First-principles data

compound & space group & theory & remark & result \\
\hline
Al$_{3}$IrLa$_{2}$ & No. 194 & DFT (r2SCAN) & - & conventional cell volume (Z = 2) 254.3 Å³; volume per atom 21.19 Å³ \\
rock-salt tungsten carbide & - & DFT (r2SCAN) & - & conventional cell volume 83.12 Å³; number of atoms in the cell 8 \\
MgO$_{2}$Se$_{2}$Sm$_{2}$ & No. 137 & DFT (PBE) & - & conventional cell volume (Z = 2) 290.5 Å³ \\
ordered Mg$_{0.25}$Zn$_{1.75}$ScTi$_{2}$TaO$_{10}$ & No. 3 & DFT (r2SCAN) & - & conventional cell volume (64 atoms) 771.8 Å³ \\
CsPbBr3 & I4/mcm & DFT (PBEsol) & - & conventional cell volume 784.4 Å³; number of formula units Z 4 \\
HfW2VC4 & I4/mmm & DFT (r2SCAN) & - & conventional cell volume 167.9 Å³; number of atoms in the cell 16; volume per atom 10.49 Å³ \\
Ag$_{3}$Cl$_{7}$Hf & No. 8 & SevenNet-l3i5 (machine-learned potential) & doubtful: it relaxed to a cell whose proportions differ from the given one's by over 8% & conventional cell volume 693.0 Å³; number of formula units Z 2; volume per atom 31.50 Å³ \\
Ba$_{2}$ISb & No. 123 & DFT (PBE) & - & conventional cell volume (Z = 1) 180.7 Å³ \\
UTi2N2 & P-3m1 & DFT (r2SCAN) & - & conventional cell volume 65.75 Å³; number of formula units Z 1 \\
rock-salt lutetium monosulfide & No. 225 & SOGGA & - & conventional cell volume (8 atoms) 148.4 Å³ \\
GeSc$_{2}$Te$_{4}$ & No. 82 & B3PW91 & - & conventional cell volume 535.1 Å³; number of formula units Z 2; volume per atom 38.22 Å³ \\
AcVO4 & I41/amd & r²SCAN+U & - & conventional cell volume (Z = 4) 392.4 Å³ \\
As$_{2}$BaNiRu & No. 119 & hybrid DFT (HSE06) & - & conventional cell volume (Z = 2) 202.2 Å³ \\
Rb2SnBr6 & P4/mnc & DFT (PBE) & - & conventional cell volume (Z = 2) 670.9 Å³; volume per atom 37.27 Å³ \\
La$_{3}$Pd$_{4}$Si$_{4}$ & No. 71 & DFT (PBEsol) & - & conventional cell volume (Z = 2) 436.6 Å³; volume per atom 19.84 Å³ \\
hexagonal diamond tin & - & PET-OMat-S (machine-learned potential) & - & conventional cell volume 147.1 Å³; number of atoms in the cell 4 \\
AuCoO$_{4}$P & No. 63 & PBE+U & - & conventional cell volume (Z = 4) 330.1 Å³ \\
In₂AlGaN₄ & P3m1 & DFT (PBEsol) & - & conventional cell volume 105.2 Å³; number of formula units Z 1; volume per atom 13.15 Å³ \\
InLuSe$_{2}$ & No. 166 & hybrid DFT (HSE06) & - & conventional cell volume (hexagonal axes, Z = 3) 333.8 Å³ \\
Li$_{3}$Sb (lithium antimonide) & No. 123 & MACE-MPA-0 (machine-learned potential) & - & conventional cell volume (4 atoms) 74.86 Å³ \\
Ag$_{3}$AuPd$_{2}$ & No. 65 & DFT (r2SCAN) & - & conventional cell volume (12 atoms) 197.3 Å³ \\
AgCs$_{4}$Cu$_{3}$O$_{4}$ & No. 42 & vdW-DF3-opt1 & - & conventional cell volume 1150 Å³; number of formula units Z 4 \\
GaHNaSb & No. 186 & SevenNet-l3i5 (machine-learned potential) & - & conventional cell volume (Z = 2) 180.3 Å³ \\
Ga$_{3}$Zr$_{2}$ & No. 63 & SevenNet-0 (machine-learned potential) & - & conventional cell volume (20 atoms) 375.1 Å³ \\
Ba$_{2}$F$_{6}$Pt & No. 139 & MACE-MPA-0 (machine-learned potential) & - & conventional cell volume (18 atoms) 307.9 Å³ \\
ordered Hg$_{0.5}$Cd$_{0.25}$Zn$_{0.25}$Te & No. 82 & r²SCAN+D4 & - & conventional cell volume 529.4 Å³; number of atoms in the cell 16; volume per atom 33.09 Å³ \\
NiSi$_{3}$Sr$_{2}$ & No. 189 & DFT (PBEsol) & - & conventional cell volume (18 atoms) 383.1 Å³ \\
Pt3Ga5Si & P3m1 & DFT (r2SCAN) & - & conventional cell volume 154.1 Å³; number of formula units Z 1 \\
AgAsSe2 & P-1 & DFT (PBEsol) & - & conventional cell volume (Z = 6) 571.2 Å³ \\
BaCaHgTe$_{3}$ & No. 63 & r²SCAN+rVV10 & - & conventional cell volume (24 atoms) 816.7 Å³ \\
Cl$_{2}$Cs & No. 139 & optB88-vdW & - & conventional cell volume (Z = 4) 448.2 Å³ \\
CaO$_{6}$Sr$_{2}$Te & No. 87 & DFT (r2SCAN) & - & conventional cell volume (Z = 2) 278.2 Å³ \\